Computed values

compound  space group  method  result
tetragonal SrSe2  I4/mcm  r2SCAN+rVV10  Sr RMS displacement per axis at 0 K 0.044 Å; Se RMS displacement per axis at 0 K 0.046 Å
pyrochlore Tl2Mn2O7  -  r2SCAN+U  Tl RMS displacement per axis at 0 K 0.033 Å; Mn RMS displacement per axis at 0 K 0.034 Å; O RMS displacement per axis at 0 K 0.055 Å